| crystal | symmetry | case | functional | remark | result |
|---|---|---|---|---|---|
| Rb₆H₅I | C2/m | - | HSE06 hybrid DFT | - | computed E_g^dir 4.52 eV; computed E_g^SOC 4.48 eV; computed lowest direct bandgap including spin-orbit interaction 4.52 eV |
| B6O | R-3m | at 300 K | r2SCAN meta-GGA | - | κ_L along a in a single 100 nm grain 56 W/m·K; grain-interior phonon thermal conductivity parallel to b at 100 nm grain size 56 W/m·K; phonon thermal conductivity in the c direction inside one 100 nm grain 40 W/m·K |
| tetragonal zirconium trialuminide (101) surface | - | top layer a half layer of Al, then Al, Al and Zr | r2SCAN meta-GGA | - | γ_surf 1.84 J m⁻² |
| Bi₃Ni gate on a-HfO₂ | - | - | r2SCAN meta-GGA | a learned potential made the glass; this method failed a lab check: effective work function on HfO₂ | effective gate work function φ_m,eff 4.444 eV |
| NiAlGe | P4/nmm | - | DFT (PBEsol) | - | DOS within ~0.2 eV of E_F 0.349 states/eV per atom; Voigt–Reuss–Hill shear modulus 61.19 GPa; Young's modulus E in the Hill approximation 158.3 GPa; elastic stiffness coefficient c11 203.0 GPa; elastic stiffness coefficient c12 69.29 GPa; elastic stiffness coefficient c13 84.89 GPa |
| Ga₃Al₂P₄Sb (010) surface | Cm | 7.9 Å film | HSE06 hybrid DFT | - | surface electron affinity (EA) 3.97 eV |
| Y₄Ti₃O₁₂ | P1̄ | - | r2SCAN meta-GGA | - | C44 49.3 GPa; C55 61.2 GPa; C66 83.7 GPa; C14 -4.8 GPa; C15 25.7 GPa; C16 9.1 GPa |
| AgRhTeO₆ | P3̄1c | - | r2SCAN meta-GGA | - | Ag 4d projected DOS at the Fermi level (states/eV per Ag atom) 0.86; Rh 4d projected DOS at the Fermi level (states/eV per Rh atom) 1.32; Te 5s projected DOS at the Fermi level (states/eV per Te atom) 0.013; Te 5p projected DOS at the Fermi level (states/eV per Te atom) 0.040; O 2p projected DOS at the Fermi level (states/eV per O atom) 0.32 |
| K₂Cu(CO₃)(PO₄) | P1̄ | - | r2SCAN meta-GGA | - | average Bader volume of K 19.3 Å^3; average Bader volume of Cu 10.2 Å^3; average Bader volume of C 3.4 Å^3; average Bader volume of P 2.9 Å^3; average Bader volume of O 16.4 Å^3 |
| NaInS₂ | P3̄m1 | - | HSE06 hybrid DFT | - | computed smallest direct gap 3.096 eV; orientationally averaged effective hole mass (harmonic average) 0.662 m0 |
| Mg2BN2Cl | Pbca | - | r2SCAN meta-GGA | - | main component V_zz of the EFG tensor at B -3.95 ×10²¹ V/m²; asymmetry parameter of the electric field gradient at B 0.03; magnitude of the B quadrupole coupling constant 3.88 MHz; highest nuclear quadrupole resonance frequency of boron 1.94 MHz; main component V_zz of the EFG tensor at Cl -2.64 ×10²¹ V/m²; asymmetry parameter of the electric field gradient at Cl 0.88 |
| MgZnRhO₄ | Imma | - | r2SCAN meta-GGA | - | total magnetic moment per atom 0.00 μB/atom |
| KReH₂Cl₈ | P1̄ | - | r2SCAN+rVV10 | - | energy above hull (E_hull) 10 meV atom⁻¹; E_coh 3.06 eV/atom; ρ 3.11 g/cm3; spin-orbit-corrected formation energy per atom -1.047 eV/atom |
| Sr₂HfZrAs₄ | P2/m | - | r2SCAN meta-GGA | - | C11 135 GPa; C12 35.6 GPa; C13 46.9 GPa; C22 136 GPa; C23 47.2 GPa; C33 133 GPa |
| TlCa2AcTe4 | P2/m | - | r2SCAN+rVV10 | - | electron density-of-states effective mass 0.76 m0; effective density of states for electrons at T = 300 K 1.7e+19 cm^-3; spacing of the two lowest CBs 1.67 eV; hole effective mass 0.69 m0; density of states effective mass of holes 1.4 m0; effective density of states in the valence band at 300 K 3.9e+19 cm^-3 |
| Sr₃Ga₃NbSi₂O₁₄ (SNGS) | P321 | at 600 K | r2SCAN meta-GGA | - | median heat-carrier MFP 3.2 nm; median heat-carrier speed 2.7 km/s; median phonon scattering time for heat-carrying modes 1.5 ps |